Computed values

4H-SnS₂ (P6₃mc, no. 186)
functional: vdW-DF-C09
unit cell volume (Z = 2): 133.7 Å³
volume per atom: 22.29 Å³